Simulation summary

compound; space group; method; result
Pb₄SSe₃; P4/mmm; GGA-PBEsol; "cell volume V 220.0 Å³; number of formula units Z 1"
IrCo2Ag; Pmmm; GGA-PBEsol; conventional cell volume (Z = 1) 52.35 Å³
TaW6; I4/mmm; PET-OMAD-S (machine-learned potential); "unit cell volume (14 atoms) 223.3 Å³; volume per atom 15.95 Å³"
CoH₆RbSr; F4̄3m; r²SCAN; volume of the unit cell (Z = 4) 460.1 Å³
Ge₂Sb₂Te₅ (GST225); Cm; PET-MAD-S 1.6 (machine-learned potential); "volume of the unit cell 573.2 Å³; number of atoms in the cell 18"
As₂Cs₂Si; Ibam; r²SCAN+rVV10; "unit-cell volume 699.0 Å³; number of formula units Z 4; volume per atom 34.95 Å³"
Pt₆Si₂Ti; P6̄; GGA-PBEsol; unit cell volume (9 atoms) 132.5 Å³
GeSiTi₂; C222; r²SCAN; "volume of the conventional unit cell 131.9 Å³; number of formula units Z 2"
L12 ScAl3; Pm-3m; GGA-PBE; unit cell volume (4 atoms) 69.19 Å³
CaO₁₁V₄; C2/m; r²SCAN; "unit-cell volume 470.4 Å³; number of formula units Z 2"
BiNbO₄ (bismuth orthoniobate); C2/c; GGA-PBEsol; volume of the unit cell (24 atoms) 312.0 Å³
Ga₅P₃Sb₂; R3m; HSE; "unit cell volume (hexagonal axes, 30 atoms) 708.2 Å³; volume per atom 23.61 Å³"